{"formula": "SrMg2Sb2 (strontium magnesium antimonide)", "sg": "P-3m1", "xc": "DFT (PBEsol)", "lowest zone-center optical phonon frequency (negative if imaginary) [cm⁻¹]": 74.65, "ε∞ (isotropic average)": 10.25, "orientation-averaged phonon thermal conductivity at room temperature [W/(m·K)]": 6.299, "κ_lat ⊥ c at room temperature [W/(m·K)]": 6.394, "c-axis lattice thermal conductivity at room temperature [W/(m·K)]": 6.108, "average lattice thermal conductivity of the isotopically pure crystal at room temperature [W/(m·K)]": 6.396}
{"formula": "Pt-In compound PtIn2", "sg": "Fm-3m", "xc": "SevenNet-0 (machine-learned potential)", "lowest zone-center optical phonon frequency (negative if imaginary) [cm⁻¹]": 108.3}
{"formula": "wurtzite MgSe", "sg": "P63mc", "xc": "DFT (PBEsol)", "lowest zone-center optical phonon frequency (negative if imaginary) [cm⁻¹]": 53.81, "orientation-averaged phonon thermal conductivity at room temperature [W/(m·K)]": 16.52, "κ_lat ⊥ c at room temperature [W/(m·K)]": 15.34, "c-axis lattice thermal conductivity at room temperature [W/(m·K)]": 18.89, "average lattice thermal conductivity of the isotopically pure crystal at room temperature [W/(m·K)]": 17.66}
{"formula": "Ti-Ta-Cu compound TiTaCu2", "sg": "Pmmm", "xc": "PET-OMat-S (machine-learned potential)", "lowest zone-center optical phonon frequency (negative if imaginary) [cm⁻¹]": 101.7}
{"formula": "Ti2CuAl", "sg": "P4/mmm", "xc": "DFT (PBEsol)", "lowest zone-center optical phonon frequency (negative if imaginary) [cm⁻¹]": 167.3}
{"formula": "half-Heusler GePdTi", "xc": "optB88-vdW", "lowest zone-center optical phonon frequency (negative if imaginary) [cm⁻¹]": 196.3}
{"formula": "PtCu3", "sg": "Pm-3m", "case": "+1.5% biaxial strain in the (111) plane", "xc": "DFT (PBE)", "lowest zone-center optical phonon frequency (negative if imaginary) [cm⁻¹]": 124.8}
{"formula": "D022 Al3Ti", "case": "external pressure of 9 GPa", "xc": "rVV10", "lowest zone-center optical phonon frequency (negative if imaginary) [cm⁻¹]": 221.7}
{"formula": "Hf-Pd compound Hf2Pd", "sg": "I4/mmm", "case": "biaxially strained by +0.5% in the (001) plane", "xc": "DFT (PBEsol)", "lowest zone-center optical phonon frequency (negative if imaginary) [cm⁻¹]": 115.6, "basal-plane resistivity due to electron-phonon scattering at room temperature [μΩ cm]": 14.73, "300 K lattice-scattering resistivity along c [μΩ cm]": 16.69, "total EPC strength λ": 0.319, "electron mean free path at room temperature [nm]": 8.937}
{"formula": "Al2As2GaP", "sg": "P3m1", "xc": "DFT (PBEsol)", "lowest zone-center optical phonon frequency (negative if imaginary) [cm⁻¹]": 61.34, "orientation-averaged phonon thermal conductivity at room temperature [W/(m·K)]": 30.84, "κ_lat ⊥ c at room temperature [W/(m·K)]": 35.35, "c-axis lattice thermal conductivity at room temperature [W/(m·K)]": 21.81, "average lattice thermal conductivity of the isotopically pure crystal at room temperature [W/(m·K)]": 31.16}
{"formula": "Ir-Rh-Pt compound Ir2RhPt", "sg": "P4mm", "xc": "DFT (PBEsol)", "lowest zone-center optical phonon frequency (negative if imaginary) [cm⁻¹]": 95.46, "basal-plane resistivity due to electron-phonon scattering at room temperature [μΩ cm]": 6.441, "300 K lattice-scattering resistivity along c [μΩ cm]": 8.637, "total EPC strength λ": 0.357, "electron mean free path at room temperature [nm]": 7.795}
{"formula": "AgCuAl", "sg": "P3m1", "xc": "SevenNet-0 (machine-learned potential)", "lowest zone-center optical phonon frequency (negative if imaginary) [cm⁻¹]": 75.88}
{"formula": "BaNb2Ta2O11", "sg": "R-3m", "xc": "PET-OMat-S+D3(BJ) (machine-learned potential)", "lowest zone-center optical phonon frequency (negative if imaginary) [cm⁻¹]": -48.60}
{"formula": "Ta-Al-Ru compound TaAlRu2", "sg": "P4/mmm", "xc": "MACE-MPA-0 (machine-learned potential)", "lowest zone-center optical phonon frequency (negative if imaginary) [cm⁻¹]": 136.3}
{"formula": "ordered Ga0.5Al0.5Sb", "sg": "P-4m2", "xc": "DFT (PBEsol)", "lowest zone-center optical phonon frequency (negative if imaginary) [cm⁻¹]": 56.61, "orientation-averaged phonon thermal conductivity at room temperature [W/(m·K)]": 33.25, "κ_lat ⊥ c at room temperature [W/(m·K)]": 34.40, "c-axis lattice thermal conductivity at room temperature [W/(m·K)]": 30.94, "average lattice thermal conductivity of the isotopically pure crystal at room temperature [W/(m·K)]": 33.99}
{"formula": "3C-CSi", "sg": "F-43m", "case": "uniaxial strain ε = -2.4% along [110]", "xc": "DFT (PBEsol)", "lowest zone-center optical phonon frequency (negative if imaginary) [cm⁻¹]": 789.3}